{"formula": "InAl₂NP₂", "sg": "I-4m2, no. 119", "xc": "HISS", "calculated smallest direct gap [eV]": 1.469, "hole mass (harmonic mean over directions) [m_e]": 0.318}
{"formula": "Ba₂Au₄Sn₃Ge", "sg": "P-4m2, no. 115", "xc": "r2SCAN", "states at the Fermi level [per eV per atom]": 0.42}
{"formula": "CsMgNpTe₃", "sg": "Cmcm, no. 63", "xc": "r²SCAN+rVV10", "magnetisation [T]": 0.20}
{"formula": "LaPtSi", "sg": "P-6m2, no. 187", "xc": "r2SCAN", "volume [Å³/atom]": 22.4}
{"formula": "CsPb₂ScBr₈", "sg": "P-1, no. 2", "xc": "r²SCAN+rVV10", "energy above hull [meV/atom]": 30, "cohesive energy [eV/atom]": 3.44, "density [g/cm³]": 4.99, "formation energy with spin-orbit coupling [eV/atom]": -1.476}
{"formula": "Ag14ZnAl", "sg": "Amm2", "xc": "r2SCAN", "mean Bader charge (Ag) [e]": -0.08, "mean Bader charge (Zn) [e]": 0.22, "mean Bader charge (Al) [e]": 0.95}
{"formula": "Al₂GeS₄", "sg": "Cccm, no. 66", "xc": "r2SCAN", "electron mass (along b) [m_e]": 0.37, "electron mass (along a) [m_e]": 1.5, "electron mass (along c) [m_e]": 1.9}
{"formula": "Ba2V3O8(OH)", "sg": "P21/m", "xc": "r²SCAN+U", "elastic constant (C11) [GPa]": 132, "elastic constant (C12) [GPa]": 63.1, "elastic constant (C13) [GPa]": 44.0, "elastic constant (C22) [GPa]": 115, "elastic constant (C23) [GPa]": 58.7, "elastic constant (C33) [GPa]": 167}
{"formula": "TaMo5", "sg": "Cmmm", "xc": "r2SCAN", "electrons per atom (filled shells, Ta 5d)": 3.9, "band centre from the Fermi level (filled shells, Ta 5d) [eV]": -2.54, "electrons per atom (filled shells, Mo 4d)": 5.2, "band centre from the Fermi level (filled shells, Mo 4d) [eV]": -2.71}
{"formula": "Ta₂CN", "sg": "P3m1, no. 156", "case": "-3% biaxial strain in the (0001) plane", "xc": "HSE06", "remark": "without LO-TO splitting", "highest zone-center phonon frequency [cm-1]": 730}
{"formula": "hexagonal NbB₂(0001)/Td-WTe₂(001) interface, lattice match 2", "xc": "r²SCAN+rVV10", "work of separation [J/m²]": 1.78, "shortest distance across [Å]": 2.68, "contact potential [eV]": -0.0500}
{"formula": "B1 hafnium monocarbide", "xc": "r2SCAN", "strongest Raman line efficiency [×10⁻⁹ per cm per sr]": 0, "total Raman efficiency [×10⁻⁹ per cm per sr]": 0}